Simulation summary

r2SCAN meta-GGA gives hexagonal Sc2Ru12P7 (P-6, no. 174) a superconducting gap parameter Δ of 0.15 meV, a London length λL of 120 nm, a coherence length of 190 nm, a Sommerfeld constant γ including the electron-phonon factor (1 + λ) of 37 mJ/(K² mol of formula units), a sum of the spin-up and spin-down DOS at the Fermi energy of 0.52 per eV per atom and a plasma frequency of 2.0 eV.
r²SCAN+rVV10 predicts that tetragonal Sr2InO3Br (P4/nmm, no. 129) has a Bader volume averaged over Sr sites of 17.6 Å^3, a Bader volume averaged over In sites of 11.7 Å^3, a Bader volume averaged over O sites of 15.4 Å^3 and a Bader volume averaged over Br sites of 33.4 Å^3.
DFT (PBEsol) predicts that tetragonal Rb2CsTcO4 (I-4, no. 82) has an elastic tensor component C33 of 23.08 GPa, an elastic tensor component C44 of 10.89 GPa, a ν (Hill average) of 0.344, a longitudinal sound velocity vl (polycrystalline) of 3.022 km s⁻¹, an aggregate shear-wave velocity VS of 1.476 km s⁻¹ and a Debye temperature (elastic) of 176.2 K.
r2SCAN meta-GGA predicts that double perovskite Sr2LuIrO6 (for T = 300 K) has a lattice thermal conductivity of 3.9 W/(m K), a κL (isotopically pure) of 3.9 W/(m K), a lattice thermal conductivity at a grain size of 100 nm of 2.9 W/(m K), a lattice contribution to the thermal diffusivity of 1.5 mm²/s, a constant-volume heat capacity of 2.55 MJ/(m³ K) and a heat-capacity-weighted mean anharmonic linewidth relative to frequency (%) of 2.4.
r2SCAN meta-GGA gives tetragonal Ni2PdGa3 (P4/mmm, no. 123) a volume per atom of 13 A^3/atom.
r2SCAN meta-GGA gives monoclinic CoNi2 (C2/m, no. 12) (remark: metallic, and in good metals electrons carry most of the heat) a K/μ of 2.32, a speed of sound (longitudinal) of 6.16 km s⁻¹, a transverse acoustic velocity of 3.22 km s⁻¹, an average acoustic velocity of 3.60 km s⁻¹, a TD of 489 K and a κL,min of 1.5 W/(m K).
r²SCAN+SOC gives mobile electrons in rhombohedral ScAlCO (R-3m, no. 166) (remark: The undoped crystal's own electrons and holes change the coefficient by 10 μV/K or more up to 10¹⁸ per cm³ at 600 K and up to 10¹⁹ at 900 K, and the second set's often at heavier doping and lower temperature too. Those values hang on the gap, and on giving electrons and holes the same relaxation time. r2SCAN usually makes a gap too narrow. HSE06 gives these bands a gap of 1.18 eV) a (S²σ/τ)_max at room temperature of 16 ×10¹⁰ W/(m K² s), a (S²σ/τ)_max at T = 600 K of 38 ×10¹⁰ W/(m K² s) and a (S²σ/τ)_max at T = 900 K of 54 ×10¹⁰ W/(m K² s).
r2SCAN meta-GGA predicts that tetragonal Zr2Ni2AlBi (I-42d, no. 122) has an ε∞ of 20.7, an ε_ionic of 5.86, an index of refraction (n) of 4.55, a birefringence Δn of 0.023, a reflectance in the transparent region below the gap of 0.409 and an electronic dipole polarizability of 23.4 Å³ per formula unit.
r²SCAN+rVV10 predicts that Sn(100) bonded to wolframite-structured ZnWO4(010) has an interface distance d_int of 2.73 Å.
r²SCAN+U gives orthorhombic Sr3Ni2O5 (Immm, no. 71) an ε∞ of 5.08, an ε_ionic of 7.62, an index of refraction (n) of 2.25, a birefringence Δn of 0.326, a reflectance in the transparent region below the gap of 0.148 and an electronic dipole polarizability of 18.6 Å³ per formula unit.
r2SCAN meta-GGA gives Li3GaGeO5 (Pna21) a hole effective mass along the c axis of 8.4 m0 and a hole effective mass along [100] of 13 m0.
r²SCAN+U gives triclinic BiMnO(PO4) (P-1, no. 2) (for T = 300 K) a phonon frequency at 50% of cumulative κ_lat (grain size 100 nm) of 48 1/cm and a phonon frequency at 90% of cumulative κ_lat (grain size 100 nm) of 225 1/cm.
DFT (PBEsol) gives orthorhombic ordered Ba0.5Sr0.5 (Pmmn, no. 59) (remark: doubtful) an electron-phonon coupling parameter of 0.391 and a mean free path le of conduction electrons at room temperature of 3.913 nm.
r2SCAN meta-GGA predicts that orthorhombic Sr2BiVO6 (Cmc2_1, no. 36) has an energy above hull (E_hull) of 0.0 meV per atom, a cohesion energy of 5.44 eV per atom, a calculated density of 5.33 g/cm^3 and a formation energy with SOC of -2.640 eV per atom.
r²SCAN with HSE06 band edges predicts that S incorporated on the O sublattice (S_O) in monoclinic NaNO (P2_1/c, no. 14) (defect on 4e at 0.03, 0.15, 0.86, at the chemical potentials of the phases the host would decompose to) (remark: further charges may be stable) has a formation energy (EF = Eg/2) of 6.58 eV.
r2SCAN meta-GGA predicts that cubic CoCu7 (Fm-3m, no. 225) has a net spin moment of 0.0 Bohr magnetons per atom.